DFT results

At the the RPA on the bulk modulus (on r²SCAN's orbitals) level, Zr$_{4}$BN$_{3}$ (Pm$\bar{3}$m, #221) shows a bulk modulus by the RPA of 235 GPa. At the the RPA on the bulk modulus (on r²SCAN's orbitals) level, YPdGa (Pnma, #62) shows a bulk modulus by the RPA of 107.3 GPa. At the the RPA on the bulk modulus (on r²SCAN's orbitals) level, Cu$_{2}$Ga$_{2}$Se$_{3}$S (C2, #5) shows a bulk modulus by the RPA of 70.1 GPa. At the the RPA on the bulk modulus (on r²SCAN's orbitals) level, ZnBeTe$_{2}$ (P$\bar{4}$m2, #115) shows a bulk modulus by the RPA of 57.1 GPa. At the the RPA on the bulk modulus (on r²SCAN's orbitals) level, half-Heusler LiInGe (F$\bar{4}$3m, #216) shows a bulk modulus by the RPA of 53.4 GPa.